DFT results

Ti3TaZn (space group C2/m) / r²SCAN / total magnetic moment per atom 0.0 Bohr magnetons per atom
Cr7(PO4)6 (space group P-1) / r²SCAN+U / total magnetic moment per atom 0.0 Bohr magnetons per atom
VNi9Zn2 (space group P4/mmm) / r²SCAN / total magnetic moment per atom 0.2 Bohr magnetons per atom
Zr7Ta8VC16 (space group P-1) / r²SCAN / total magnetic moment per atom 0.0 Bohr magnetons per atom
Ga2S3 (space group I-42d) / r²SCAN / total magnetic moment per atom 0.0 Bohr magnetons per atom
W7TcSi2 (space group Pmma) / r²SCAN / total magnetic moment per atom 0.0 Bohr magnetons per atom
MgZr4C5 (space group I4/m) / r²SCAN (remark: the magnetic order is undecided) / total magnetic moment per atom 0.0 Bohr magnetons per atom
Ni2RhSe4 (space group P-1) / r²SCAN / total magnetic moment per atom 0.0 Bohr magnetons per atom
KNa2CrO4 (space group I222) / r²SCAN+U / total magnetic moment per atom 0.0 Bohr magnetons per atom
K2Zn3SiAs4 (space group C222) / r²SCAN+rVV10 / total magnetic moment per atom 0.0 Bohr magnetons per atom
rhombohedral ferric sulphate / r²SCAN+U / total magnetic moment per atom 0.0 Bohr magnetons per atom
Cu3Au-type HfRh3 / PBEsol / total magnetic moment per atom 0.0 Bohr magnetons per atom
Be2SnGeP4 (space group I-4) / r²SCANh / total magnetic moment per atom 0.0 Bohr magnetons per atom
Co6OF11 (space group C2) / r²SCAN+U / total magnetic moment per atom 0.1 Bohr magnetons per atom
Rb3Ac2AuS4 (space group R-3m) / r²SCAN / total magnetic moment per atom 0.0 Bohr magnetons per atom
CrTl (space group Fd-3m) / PBEsol / total magnetic moment per atom 0.0 Bohr magnetons per atom